{"formula": "Bi3InTe6", "sg": "R3m, #160", "case": "negative charge carriers (e⁻)", "xc": "r2SCAN+SOC", "remark": "The undoped crystal's own electrons and holes change the coefficient by 10 μV/K or more up to 10¹⁹ per cm³ at 300 K, up to 10¹⁹ at 600 K and up to 10²⁰ at 900 K, and the second set's often at heavier doping and lower temperature too. Those values hang on the gap, and on giving electrons and holes the same relaxation time. r2SCAN usually makes a gap too narrow. HSE06 gives these bands a gap of 0.03 eV", "Seebeck coefficient at 300 K (doping 1e+18 per cm³) [μV/K]": -60, "Seebeck coefficient at 300 K (doping 1e+19 per cm³) [μV/K]": -97, "Seebeck coefficient at 300 K (doping 1e+20 per cm³) [μV/K]": -71}
{"formula": "NaI·2H2O", "sg": "P-1, #2", "case": "negative charge carriers (e⁻)", "xc": "HSE06+SOC", "Seebeck coefficient at 300 K (doping 1e+18 per cm³) [μV/K]": -372, "Seebeck coefficient at 300 K (doping 1e+19 per cm³) [μV/K]": -184, "Seebeck coefficient at 300 K (doping 1e+20 per cm³) [μV/K]": -54}
{"formula": "TiPdGe", "sg": "Pnma, #62", "case": "negative charge carriers (e⁻)", "xc": "HSE06+SOC", "Seebeck coefficient at 300 K (doping 1e+18 per cm³) [μV/K]": 5, "Seebeck coefficient at 300 K (doping 1e+19 per cm³) [μV/K]": 0, "Seebeck coefficient at 300 K (doping 1e+20 per cm³) [μV/K]": -35, "Seebeck coefficient at 300 K (doping 1e+21 per cm³) [μV/K]": -28}
{"formula": "SnICl", "sg": "Pnma, #62", "case": "holes", "xc": "r2SCAN+SOC", "Seebeck coefficient at 300 K (doping 1e+18 per cm³) [μV/K]": 681, "Seebeck coefficient at 300 K (doping 1e+19 per cm³) [μV/K]": 483, "Seebeck coefficient at 300 K (doping 1e+20 per cm³) [μV/K]": 286, "Seebeck coefficient at 300 K (doping 1e+21 per cm³) [μV/K]": 104}
{"formula": "NdPdBi", "sg": "F-43m, #216", "case": "negative charge carriers (e⁻)", "xc": "HSE06 hybrid DFT", "Seebeck coefficient at 300 K (doping 1e+18 per cm³) [μV/K]": -562, "Seebeck coefficient at 300 K (doping 1e+19 per cm³) [μV/K]": -367, "Seebeck coefficient at 300 K (doping 1e+20 per cm³) [μV/K]": -175, "Seebeck coefficient at 300 K (doping 1e+21 per cm³) [μV/K]": -41}
{"formula": "Ge2SiS6", "sg": "Ibam, #72", "case": "negative charge carriers (e⁻)", "xc": "HSE06+SOC", "Seebeck coefficient at 300 K (doping 1e+18 per cm³) [μV/K]": -551, "Seebeck coefficient at 300 K (doping 1e+19 per cm³) [μV/K]": -356, "Seebeck coefficient at 300 K (doping 1e+20 per cm³) [μV/K]": -179, "Seebeck coefficient at 300 K (doping 1e+21 per cm³) [μV/K]": -43}
{"formula": "SrBiVO5", "sg": "P-1, #2", "case": "negative charge carriers (e⁻)", "xc": "HSE06+SOC", "Seebeck coefficient at 300 K (doping 1e+18 per cm³) [μV/K]": -666, "Seebeck coefficient at 300 K (doping 1e+19 per cm³) [μV/K]": -468, "Seebeck coefficient at 300 K (doping 1e+20 per cm³) [μV/K]": -274, "Seebeck coefficient at 300 K (doping 1e+21 per cm³) [μV/K]": -104}
{"formula": "cubic perovskite PbZrO3", "case": "holes", "xc": "r2SCAN+SOC", "Seebeck coefficient at 300 K (doping 1e+18 per cm³) [μV/K]": 758, "Seebeck coefficient at 300 K (doping 1e+19 per cm³) [μV/K]": 559, "Seebeck coefficient at 300 K (doping 1e+20 per cm³) [μV/K]": 362, "Seebeck coefficient at 300 K (doping 1e+21 per cm³) [μV/K]": 168}
{"formula": "Sr4SnO6", "sg": "R-3c, #167", "case": "negative charge carriers (e⁻)", "xc": "r2SCAN+SOC", "Seebeck coefficient at 300 K (doping 1e+18 per cm³) [μV/K]": -365, "Seebeck coefficient at 300 K (doping 1e+19 per cm³) [μV/K]": -178, "Seebeck coefficient at 300 K (doping 1e+20 per cm³) [μV/K]": -52}
{"formula": "Ba2SiS4", "sg": "Pnma, #62", "case": "negative charge carriers (e⁻)", "xc": "HSE06+SOC", "Seebeck coefficient at 300 K (doping 1e+18 per cm³) [μV/K]": -539, "Seebeck coefficient at 300 K (doping 1e+19 per cm³) [μV/K]": -342, "Seebeck coefficient at 300 K (doping 1e+20 per cm³) [μV/K]": -158}
{"formula": "Sr2VN3", "sg": "C2/c, #15", "case": "holes", "xc": "HSE06+SOC", "Seebeck coefficient at 300 K (doping 1e+18 per cm³) [μV/K]": 615, "Seebeck coefficient at 300 K (doping 1e+19 per cm³) [μV/K]": 417, "Seebeck coefficient at 300 K (doping 1e+20 per cm³) [μV/K]": 224, "Seebeck coefficient at 300 K (doping 1e+21 per cm³) [μV/K]": 58}
{"formula": "β-NaFeO2-type LiGaS2", "case": "negative charge carriers (e⁻)", "xc": "HSE06+SOC", "Seebeck coefficient at 300 K (doping 1e+18 per cm³) [μV/K]": -368, "Seebeck coefficient at 300 K (doping 1e+19 per cm³) [μV/K]": -182, "Seebeck coefficient at 300 K (doping 1e+20 per cm³) [μV/K]": -75, "Seebeck coefficient at 300 K (doping 1e+21 per cm³) [μV/K]": -68}
{"formula": "alpha-Zr2O(PO4)2", "sg": "C2/m", "case": "electrons", "xc": "r2SCAN+SOC", "Seebeck coefficient at 300 K (doping 1e+18 per cm³) [μV/K]": -646, "Seebeck coefficient at 300 K (doping 1e+19 per cm³) [μV/K]": -448, "Seebeck coefficient at 300 K (doping 1e+20 per cm³) [μV/K]": -250, "Seebeck coefficient at 300 K (doping 1e+21 per cm³) [μV/K]": -62}
{"formula": "Mg2CdTeSe2", "sg": "Cmc21", "case": "electrons", "xc": "r2SCAN+SOC", "Seebeck coefficient at 300 K (doping 1e+18 per cm³) [μV/K]": -282, "Seebeck coefficient at 300 K (doping 1e+19 per cm³) [μV/K]": -113, "Seebeck coefficient at 300 K (doping 1e+20 per cm³) [μV/K]": -29}
{"formula": "Li2ZnGeS4", "sg": "Pc, #7", "case": "holes", "xc": "HSE06+SOC", "Seebeck coefficient at 300 K (doping 1e+18 per cm³) [μV/K]": 534, "Seebeck coefficient at 300 K (doping 1e+19 per cm³) [μV/K]": 340, "Seebeck coefficient at 300 K (doping 1e+20 per cm³) [μV/K]": 176, "Seebeck coefficient at 300 K (doping 1e+21 per cm³) [μV/K]": 76}
{"formula": "austinite CaZn(AsO4)(OH)", "case": "negative charge carriers (e⁻)", "xc": "HSE06+SOC", "Seebeck coefficient at 300 K (doping 1e+18 per cm³) [μV/K]": -380, "Seebeck coefficient at 300 K (doping 1e+19 per cm³) [μV/K]": -191, "Seebeck coefficient at 300 K (doping 1e+20 per cm³) [μV/K]": -58}
{"formula": "Dion–Jacobson layered perovskite CsLaNb2O7", "case": "negative charge carriers (e⁻)", "xc": "r2SCAN+SOC", "Seebeck coefficient at 300 K (doping 1e+18 per cm³) [μV/K]": -514, "Seebeck coefficient at 300 K (doping 1e+19 per cm³) [μV/K]": -318, "Seebeck coefficient at 300 K (doping 1e+20 per cm³) [μV/K]": -137, "Seebeck coefficient at 300 K (doping 1e+21 per cm³) [μV/K]": -21}
{"formula": "ordered Ge0.25Si0.75", "sg": "P-4m2, #115", "case": "holes", "xc": "r2SCAN+SOC", "remark": "The undoped crystal's own electrons and holes change the coefficient by 10 μV/K or more up to 10¹⁸ per cm³ at 600 K and up to 10¹⁹ at 900 K, and the second set's often at heavier doping and lower temperature too. Those values hang on the gap, and on giving electrons and holes the same relaxation time. r2SCAN usually makes a gap too narrow. HSE06 gives these bands a gap of 0.89 eV", "Seebeck coefficient at 300 K (doping 1e+18 per cm³) [μV/K]": 459, "Seebeck coefficient at 300 K (doping 1e+19 per cm³) [μV/K]": 271, "Seebeck coefficient at 300 K (doping 1e+20 per cm³) [μV/K]": 122, "Seebeck coefficient at 300 K (doping 1e+21 per cm³) [μV/K]": 32}
{"formula": "CaAg2Te2", "sg": "P-3m1, #164", "case": "negative charge carriers (e⁻)", "xc": "r2SCAN+SOC", "Seebeck coefficient at 300 K (doping 1e+18 per cm³) [μV/K]": -260, "Seebeck coefficient at 300 K (doping 1e+19 per cm³) [μV/K]": -100, "Seebeck coefficient at 300 K (doping 1e+20 per cm³) [μV/K]": -30}
{"formula": "YGaTe3", "sg": "Ama2, #40", "case": "negative charge carriers (e⁻)", "xc": "HSE06+SOC", "Seebeck coefficient at 300 K (doping 1e+18 per cm³) [μV/K]": -355, "Seebeck coefficient at 300 K (doping 1e+19 per cm³) [μV/K]": -169, "Seebeck coefficient at 300 K (doping 1e+20 per cm³) [μV/K]": -55, "Seebeck coefficient at 300 K (doping 1e+21 per cm³) [μV/K]": -29}
{"formula": "Mg6SnO8", "sg": "Fm-3m, #225", "case": "holes", "xc": "HSE06+SOC", "Seebeck coefficient at 300 K (doping 1e+18 per cm³) [μV/K]": 753, "Seebeck coefficient at 300 K (doping 1e+19 per cm³) [μV/K]": 554, "Seebeck coefficient at 300 K (doping 1e+20 per cm³) [μV/K]": 356, "Seebeck coefficient at 300 K (doping 1e+21 per cm³) [μV/K]": 158}
{"formula": "Sr(BH4)2", "sg": "Pbcn, #60", "case": "holes", "xc": "HSE06+SOC", "Seebeck coefficient at 300 K (doping 1e+18 per cm³) [μV/K]": 546, "Seebeck coefficient at 300 K (doping 1e+19 per cm³) [μV/K]": 350, "Seebeck coefficient at 300 K (doping 1e+20 per cm³) [μV/K]": 178, "Seebeck coefficient at 300 K (doping 1e+21 per cm³) [μV/K]": 85}
{"formula": "Ba3Sc(CO3)F7", "sg": "Cmcm, #63", "case": "negative charge carriers (e⁻)", "xc": "r2SCAN+SOC", "remark": "The electrons are so heavy that they may hop rather than move in bands, which the calculation assumes", "Seebeck coefficient at 300 K (doping 1e+18 per cm³) [μV/K]": -791, "Seebeck coefficient at 300 K (doping 1e+19 per cm³) [μV/K]": -592, "Seebeck coefficient at 300 K (doping 1e+20 per cm³) [μV/K]": -394, "Seebeck coefficient at 300 K (doping 1e+21 per cm³) [μV/K]": -194}
{"formula": "Ga7BN8", "sg": "Cm, #8", "case": "negative charge carriers (e⁻)", "xc": "HSE06+SOC", "Seebeck coefficient at 300 K (doping 1e+18 per cm³) [μV/K]": -315, "Seebeck coefficient at 300 K (doping 1e+19 per cm³) [μV/K]": -138, "Seebeck coefficient at 300 K (doping 1e+20 per cm³) [μV/K]": -37}